First-principles data

formula & symmetry & case & functional & half the trace of the surface stress tensor (tensile positive) [N/m] \\
\hline
(001) La$_{3}$AgZn$_{2}$ surface & P4/mmm, #123 & top layer a half-occupied layer of Ag, then La & r²SCAN & 0.7 \\
(100) MnInF$_{3}$ surface & P$\bar{1}$, #2 & top layer In, then F & r2SCAN+U+rVV10 & 0.5 \\
(001) LaYCuSi$_{3}$ surface & Fmmm, #69 & top layer a half-occupied layer of La, then 2 Si & r²SCAN & 1.3 \\
(001) CuAuSeS$_{3}$ surface & P2$_{1}$/m, #11 & top layer S, then Cu & r²SCAN & -0.5 \\
(111) cubic caesium germanium bromide surface & - & top layer a half-occupied layer of Ge, then CsBr$_{3}$ & r2SCAN+rVV10 & -0.2 \\
(001) AgMg$_{2}$InS$_{4}$ surface & I$\bar{4}$2m, #121 & top layer a half-occupied layer of Mg, then 2 S & r²SCAN & -0.3 \\
PuS & R-3m & (0001) surface, ending in half a plane of S over Pu & r²SCAN & 0.0 \\
(001) ScPtSi surface & Pnma, #62 & top layer Sc, then PtSi & r²SCAN & 1.3 \\
tetragonal Mo5Si3 & I4/mcm & (110) surface, ending in half a plane of Si over 2 Mo & r²SCAN & 3.4 \\
(100) Ni$_{2}$Sc$_{2}$O$_{7}$ surface & Fd$\bar{3}$m, #227 & top layer a half-occupied layer of Ni$_{2}$Sc$_{2}$, then O & r2SCAN+U & 1.4 \\
(010) Sr$_{3}$Ga$_{3}$Al surface & C2/m, #12 & top layer Sr$_{3}$Ga$_{3}$Al, then Sr$_{3}$Ga$_{3}$Al & r²SCAN & 0.4 \\
(10$\bar{1}$1) LaMo$_{6}$Se$_{8}$ surface & R$\bar{3}$, #148 & top layer a half-occupied layer of La, then Se & r²SCAN & -1.7 \\
(101) TaCo$_{4}$Ga$_{3}$ surface & I4/mmm, #139 & top layer a half-occupied layer of Ga, then Co, Ga, Co and Ta & r²SCAN & 2.5 \\
LiAlSi & F-43m & (100) surface, ending in half a plane of Si over LiAl & r²SCAN & 0.1 \\
(010) LaRhIn$_{2}$ surface & Cmcm, #63 & top layer La, then 2 In & r²SCAN & 1.8 \\
(110) B20 cobalt monosilicide surface & P2$_{1}$3, #198 & top layer Si, then CoSi & r²SCAN & 3.2 \\
(100) rhodium(IV) oxide surface & P4$_{2}$/mnm, #136 & top layer O, then Rh & r²SCAN & 2.4 \\
(100) Cs$_{3}$NpO$_{4}$(OH)$_{2}$·3H$_{2}$O surface & C2/c, #15 & top layer a half-occupied layer of CsO, then H & r²SCAN & 0.3 \\
(100) LaPd$_{3}$S$_{4}$ surface & Pm$\bar{3}$n, #223 & top layer a half-occupied layer of LaPd$_{2}$, then PdS$_{4}$ & r²SCAN & -0.1 \\
(100) Th$_{2}$Pd$_{2}$In surface & P4/mbm, #127 & top layer a half-occupied layer of In, then Pd & r²SCAN & 1.1 \\
(10$\bar{1}$0) molybdenum dinitride surface & P6$_{3}$/mmc, #194 & top layer Mo, then 4 N & r²SCAN & 2.1 \\
YSc & Pmma & (001) surface, ending in Y over Sc & r²SCAN & 1.0 \\
CoSc7Cl12 & R-3 & (10-10) surface, ending in Cl over Cl, half a plane of Sc2Cl2, ScCl, Cl, ScCl and CoSc & r²SCAN & -0.1 \\
(100) Na$_{3}$CoO$_{3}$ surface & P$\bar{1}$, #2 & top layer Na, then Co & r2SCAN+U & 0.1 \\